Zr2Co21B6 [Fm-3m], neutral Co vacancy, site 32f at 0.39 0.39 0.39, Co-rich; r2SCAN; E_f 1.11 eV